DFT results

## Pt$_3$In (space group I4/mmm, no. 139)
r2SCAN+SOC results
unit-cell volume: 259.7 Å³
number of atoms in the cell: 16

## InGeP (space group P3m1, no. 156)
PBEsol+D3(BJ) results
unit-cell volume: 143.5 Å³
number of atoms in the cell: 6

## SrSeO4 (space group P21/c)
revPBE+D3 results
volume of the unit cell: 357.4 Å³
number of atoms in the cell: 24
volume per atom: 14.89 Å³

## Al2Hf3N5 (space group R3m)
DFT (r2SCAN) results
unit cell volume (hexagonal axes): 675.6 Å³
number of atoms in the cell: 60

## Au (gold) (space group Fm$\bar{3}$m, no. 225)
DFT (r2SCAN) results
unit cell volume: 70.13 Å³
number of atoms in the cell: 4
volume per atom: 17.53 Å³

## Heusler CuAuZn$_2$ (space group Fm$\bar{3}$m, no. 225)
DFT (r2SCAN) results
cell volume: 226.4 Å³
number of atoms in the cell: 16

## Cr$_6$Ga$_2$GeCN$_2$ (space group R$\bar{3}$m, no. 166)
DFT (r2SCAN) results
unit cell volume (hexagonal axes, Z = 3): 433.4 Å³

## Cs2MnInCl6 (space group R-3m)
r2SCAN+U+rVV10 results
volume of the conventional unit cell (hexagonal axes): 1766 Å³
number of formula units Z: 6
volume per atom: 29.44 Å³

## MgTl$_2$SiSe$_4$ (space group I$\bar{4}$2m, no. 121)
PET-OMat-S (machine-learned potential) results
cell volume: 445.1 Å³
number of formula units Z: 2

## SrAs$_2$O$_6$ (space group P6$_3$/mcm, no. 193)
hybrid DFT (HSE06) results
unit cell volume: 222.9 Å³
number of formula units Z: 2
volume per atom: 12.39 Å³

## Pb$_3$Sc$_2$O$_5$F$_2$ (space group I4/mmm, no. 139)
DFT (PBEsol) results
unit cell volume (24 atoms): 354.9 Å³

## Ba$_3$SrCr$_4$(PO$_4$)$_8$ (space group C2/m, no. 12)
r2SCAN+U results
unit cell volume: 1252 Å³
number of formula units Z: 2

## Ti$_3$Mo$_2$Cu$_5$ (space group P3m1, no. 156)
EAM (force field) results
unit cell volume: 151.3 Å³
number of atoms in the cell: 10
volume per atom: 15.13 Å³

## Ti5Sn3 (space group P63/mcm)
PW91 results
unit cell volume (16 atoms): 310.6 Å³

## InGaAl₃N₅ (space group Imm2)
DFT (r2SCAN) results
unit-cell volume: 230.5 Å³
number of formula units Z: 2

## Ca$_4$PrO(BO$_3$)$_3$ (praseodymium calcium oxyborate) (space group Cm, no. 8)
RPBE results
conventional cell volume: 491.0 Å³
number of formula units Z: 2